Simulation summary

Sn(100) on Ta2C(0001) (anti-CdI2 structure)
functional: r2SCAN+rVV10
work of separation: 3.16 J/m^2
min(W_sep, 2γ_metal): 1.19 J/m^2
contact angle (CA): 0 deg
interfacial distance: 2.41 Å

cubic zinc selenide (110)/tetragonal InGaP2(112) [zincblende (110)] junction, coincidence cell 2
functional: r2SCAN+rVV10
work of separation: 1.44 J/m^2
distance between the closest film and substrate atoms: 2.32 Å
interface dipole: 0.04 eV

orthorhombic Nb3B4(001)/orthorhombic Ru5Si3(010) junction, coincidence cell 2
functional: r2SCAN+rVV10
work of separation: 4.90 J/m^2
shortest nearest-neighbor distance across the interface: 2.27 Å
contact potential: -0.704 eV

hexagonal neodymium(0001)/orthorhombic YCuS2(100) junction
functional: r2SCAN+rVV10
remark: this method failed a lab check: work of separation
work of separation: 1.33 J/m^2

C15 ZrW2(111)/α-V3S(101) junction
functional: r2SCAN+rVV10
work of separation: 4.96 J/m^2
shortest nearest-neighbor distance across the interface: 2.35 Å
contact potential: 0.96 eV

cubic cesium bromide (110)/silicon carbide (110) [F-43m] junction
functional: r2SCAN+rVV10
work of separation: 0.654 J/m^2
shortest nearest-neighbor distance across the interface: 2.56 Å
interface dipole: -2.74 eV

I-42d CuGaSe2(103) on Cmcm Sr3Sn2O7(001)
functional: r2SCAN+rVV10
work of separation: 1.50 J/m^2
shortest nearest-neighbor distance across the interface: 1.83 Å
interface dipole: 1.18 eV

hexagonal boron nitride (0001)/hexagonal magnesium telluride (10-10) junction
functional: r2SCAN+rVV10
work of separation: 0.284 J/m^2
shortest nearest-neighbor distance across the interface: 2.52 Å
interface dipole: -1.16 eV

cubic boron phosphide (110)/cubic strontium titanate (110) junction
functional: r2SCAN+rVV10
work of separation: 1.47 J/m^2
shortest nearest-neighbor distance across the interface: 1.44 Å
interface dipole: 1.68 eV

orthorhombic yttrium orthoaluminate (100)/orthorhombic yttrium orthoferrite (100) junction
functional: r2SCAN+rVV10
work of separation: 3.37 J/m^2
shortest nearest-neighbor distance across the interface: 1.91 Å
interface dipole: 0.311 eV

B2 TbMg(100)/rhombohedral thallium bismuth sulfide (10-14) junction
functional: r2SCAN+rVV10
remark: this method failed a lab check: work of separation
work of separation: 3.67 J/m^2

tetragonal bismuth oxytelluride (103)/tetragonal CdZnTe2(112) [zincblende (110)] junction
functional: r2SCAN+rVV10
work of separation: 0.55 J/m^2
shortest nearest-neighbor distance across the interface: 1.96 Å

Pnma NiSi(111) on R-3m SnSb2Te4(0001)
functional: r2SCAN+rVV10
remark: this method failed a lab check: work of separation
work of separation: 1.20 J/m^2

ruthenium(0001)/rock salt-type strontium oxide (001)
functional: r2SCAN+rVV10
remark: this method failed a lab check: a work of adhesion's change between two substrates
work of separation: 0.940 J/m^2
min(W_sep, 2γ_metal): 0.944 J/m^2
contact angle (CA): 135 deg

cubic YZn(111)/orthorhombic SrCaSi(100) junction
functional: r2SCAN+rVV10
remark: this method failed a lab check: work of separation
work of separation: 1.59 J/m^2

I4/mcm BaTe2(101) on P2/c GdTaO4(001)
functional: r2SCAN+rVV10
work of separation: 0.90 J/m^2
shortest nearest-neighbor distance across the interface: 2.63 Å
interface dipole: -0.25 eV

hexagonal pentatitanium trisilicide (10-10)/cubic indium phosphide (110) junction
functional: r2SCAN+rVV10
remark: this method failed a lab check: work of separation
work of separation: 2.79 J/m^2

Fm-3m NdN(100) on P-4m2 Si3Ge(110) [diamond structure (100)]
functional: r2SCAN+rVV10
work of separation: 1.50 J/m^2
shortest nearest-neighbor distance across the interface: 1.75 Å
interface dipole: -2.36 eV

orthorhombic RuGa2(111)/orthorhombic calcium hydride (011) junction
functional: r2SCAN+rVV10
work of separation: 1.40 J/m^2
shortest nearest-neighbor distance across the interface: 1.71 Å
interface dipole: 1.97 eV

tetragonal bismuth oxytelluride (103)/anti-bixbyite magnesium phosphide (110) junction
functional: r2SCAN+rVV10
work of separation: 1.32 J/m^2
shortest nearest-neighbor distance across the interface: 1.94 Å
interface dipole: 0.130 eV

c-BN(110)/cubic ScAuSn(110) junction
functional: r2SCAN+rVV10
work of separation: 1.31 J/m^2
shortest nearest-neighbor distance across the interface: 2.16 Å
interface dipole: 0.54 eV

I4/mmm Gd2BiO2(101) on P-3m1 CaZn2As2(0001)
functional: r2SCAN+rVV10
remark: this method failed a lab check: work of separation
work of separation: 1.02 J/m^2

nickel monoaluminide (110)/B-terminated CuAl2-type ditungsten boride (001)
functional: r2SCAN+rVV10
work of separation: 3.59 J/m^2
min(W_sep, 2γ_metal): 3.59 J/m^2
contact angle (CA): 37 deg
interfacial distance: 1.58 Å

nickel(111)/rock salt-type sodium fluoride (110)
functional: r2SCAN+rVV10
remark: this method failed a lab check: a work of adhesion's change between two substrates
work of separation: 0.62 J/m^2
min(W_sep, 2γ_metal): 0.62 J/m^2
contact angle (CA): 138 deg